DFT results

[HSE12s] γ′-Ni3Al [Pm-3m]: total magnetic moment per formula unit = 1.36 μB
[PBE+U] LiCoGaF6 [P321] (remark: another spin order may be lower): total magnetic moment per formula unit = 3.00 μB
[r2SCAN] In2AsTe [R-3m]: total magnetic moment per formula unit = 0.00 μB
[HSE06] Li3AlP2 [P4_2/mcm]: total magnetic moment per formula unit = 0.00 μB
[r2SCAN] La12Co6Pt [Im-3]: total magnetic moment per formula unit = 0.00 μB
[PBEsol] CrRh2Sn [I4/mmm]: total magnetic moment per formula unit = 0.00 μB
[r²SCAN+U] RbFeSiO4 [P2_1/c]: total magnetic moment per formula unit = 0.00 μB
[HSEsol] Li4Sr2LuAlSiN6 [Cm]: total magnetic moment per formula unit = 0.00 μB